DFT results

Ni$_2$Zn$_3$Si (No. 227) by PBE => net moment per formula unit 0.00 μB
TiCo$_8$ (No. 12) by r²SCAN (remark: doubtful; another spin order may be lower) => net magnetisation per formula unit 12.43 μB